Simulation summary

Co8Ir (I4/mmm) by r2SCAN+DMFT at 600 K with a fixed double counting (remark: with mostly assumed scattering) -> κ_el (DMFT, PM phase, T = 600 K) 53.5 W m-1 K-1